compound; symmetry; system; method; average DOS within approximately ±0.2 eV of the Fermi level [states/eV per atom]
LuNi2Ga2; I4/mmm; on the lattice of LuNi2Si2; LDA; 0.699